Computed values

crystal & space group & system & theory & result & experiment \\
\hline
Li4ScOsO6 & C2/m & - & DFT (r2SCAN) & theoretical band-gap energy 1.24 eV & - \\
tetragonal As1 Na1 Zn1 & P4/nmm & - & DFT-PBEsol & V/N 20.0 Å^3/atom & - \\
cubic Al1 O6 Pb2 Ta1 & Fm-3m & - & DFT (r2SCAN) & ρ 9.88 g/cm3; cohesive energy E_c 5.85 eV per atom & - \\
cubic Pt2 Si1 & Fm-3m & - & r2SCAN+rVV10 & ΔE_f -0.74 eV per atom & Pt2 Si1 (I4/mmm): formation enthalpy = -213 kJ/mol (298 K) \\
TlAlO2 & Fd-3m & - & DFT-PBE & ΔE_f -2.06 eV per atom & - \\
zinc blende BP & F-43m & (110)-oriented surface, 11.3 Å thin film & DFT-PBE & surface formation energy 1.96 J m-2 & - \\
tetragonal B1 N2 Sb1 & P-4m2 & - & WC & density of states within about 0.2 eV of the Fermi energy 0.550 states/eV per atom; Fermi velocity averaged over the Fermi surface 4.190 10⁵ m/s & - \\
monoclinic Cs1 F2 Tl1 & C2/c & - & hybrid DFT (HSE06) & theoretical min. direct gap 4.72 eV & - \\